First-principles data

According to r2SCAN+rVV10, amorphous Si71P15Mg14 oxide (remark: a learned potential made the glass; this method failed its lab check; its conductivities tend to be low) has a Allen-Feldman thermal conductivity (600 K) of 1.10 W/(m K).

According to r2SCAN+rVV10, amorphous Ge21Se79 (at.%) (remark: a learned potential made the glass; this method failed its lab check; its conductivities tend to be low) has a Allen-Feldman thermal conductivity (100 K) of 0.118 W/(m K), a Allen-Feldman thermal conductivity (150 K) of 0.125 W/(m K), a Allen-Feldman thermal conductivity (200 K) of 0.128 W/(m K), a Allen-Feldman thermal conductivity (250 K) of 0.130 W/(m K), a Allen-Feldman thermal conductivity (400 K) of 0.132 W/(m K) and a Allen-Feldman thermal conductivity (500 K) of 0.132 W/(m K).

According to r2SCAN+rVV10, amorphous In57Al30Zr13 oxide (remark: a learned potential made the glass; this method failed its lab check; its conductivities tend to be low) has a Allen-Feldman thermal conductivity (100 K) of 0.422 W/(m K), a Allen-Feldman thermal conductivity (150 K) of 0.577 W/(m K), a Allen-Feldman thermal conductivity (200 K) of 0.689 W/(m K), a Allen-Feldman thermal conductivity (250 K) of 0.769 W/(m K), a Allen-Feldman thermal conductivity (400 K) of 0.895 W/(m K) and a Allen-Feldman thermal conductivity (500 K) of 0.934 W/(m K).

At the r2SCAN+rVV10 level, amorphous Ge16As44P7Se33 (at.%) (remark: a learned potential made the glass; this method failed its lab check; its conductivities tend to be low) shows a Allen-Feldman thermal conductivity (100 K) of 0.146 W/(m K), a Allen-Feldman thermal conductivity (150 K) of 0.156 W/(m K), a Allen-Feldman thermal conductivity (200 K) of 0.160 W/(m K), a Allen-Feldman thermal conductivity (250 K) of 0.162 W/(m K), a Allen-Feldman thermal conductivity (400 K) of 0.164 W/(m K) and a Allen-Feldman thermal conductivity (500 K) of 0.165 W/(m K).